DFT results

With r²SCAN+rVV10, we obtain for Cd3BeTe4 (space group P-43m) a bulk elastic modulus of 46 GPa.
Calculations on SnF4 (space group C2/c) (at 1 GPa) with HSE06+D3 yield a lowest optical phonon frequency at Γ (imaginary shown as negative) of 122.7 1/cm.
With DFT (r2SCAN), we obtain for Ag$_4$Au$_3$Zn (space group No. 71) an imaginary dielectric function ε$_2$ (interband only) at 3 eV of 3.7 and an imaginary dielectric function ε$_2$ (interband only) at 5 eV of 4.0.
Calculations on Zr$_2$FeHg (space group No. 123) with MN12-SX yield a calculated band gap E$_g$ of 0.00 eV.